DFT results

r2SCAN+rVV10 run on CuAs₂Cl (R3m) finished: in-plane electron effective mass m*_ab = 0.28 m₀, electron effective mass along [001] = 5.7 m₀
r2SCAN+rVV10 run on Rb₂PuCl₆ (P6₃mc) finished: in-plane electron effective mass m*_ab = 26 m₀
r2SCAN+rVV10 run on C₁₀H₇ClO (Pna2₁) finished: electron effective mass along [100] = 1.7 m₀, electron effective mass along [001] = 2.0 m₀, conduction-band effective mass along b = 6.9 m₀
r2SCAN+rVV10 run on C2H6ClN5O4 (P-1) finished: electron effective mass at 24° from [101] = 2.0 m₀, electron effective mass at 6° from [10−1] = 8.5 m₀, effective electron mass at 3° to the b* axis = 15 m₀
r2SCAN+U run on Sr(VO)₂(PO₄)₂·4H₂O (Cc) finished: electron effective mass along [100] = 7.2 m₀, conduction-band effective mass along b = 7.7 m₀
DFT-r2SCAN run on Li₂WO₄ (R-3) finished: in-plane electron effective mass m*_ab = 36 m₀, electron effective mass along [001] = 19 m₀
DFT-r2SCAN run on SrMg2(AsO4)2 (P-1) finished: effective mass of electrons at an angle of 10° to the crystallographic a axis = 0.42 m₀, effective electron mass at 16° to the b* axis = 0.47 m₀, electron effective mass at 15° from [1−11] = 0.48 m₀
r2SCAN+U run on LuFe₂O₄ (Pm) finished: electron effective mass along [100] = 1.6 m₀